Simulation summary

DFT-r2SCAN run on TiGe₃ (I4/mmm, No. 139) finished: ΔE_f = 0.04 eV per atom
WC run on Al₂CuLiSe₄ (I4̄2m, No. 121) finished: average volume per atom = 22.0 A^3/atom